DFT results

| Formula | Symmetry | Functional | Remark | Magnetic moment per formula unit [μB] |
|---|---|---|---|---|
| MoMgF6 | C2/m | HLE16 | other calculations of this phase find no net moment | 2.0 |
| CaZr(AsO4)2 | I-4m2 | HSE06 | - | 0.00 |
| Ti4FeS4 | I4/m | LDA | another spin order may be lower | 1.92 |
| Zn3Sr2Ge | Pmm2 | r2SCAN | - | 0.00 |
| BiNb4Se | P4mm | r2SCAN | - | 0.00 |
| LaSbSe | P4/nmm | r²SCAN+rVV10 | - | 0.00 |
| Pt2MoSe4Te2 | P-3m1 | LDA (VWN) | - | 0.00 |
| LiAgO2 | Cmme | r2SCAN | - | 0.00 |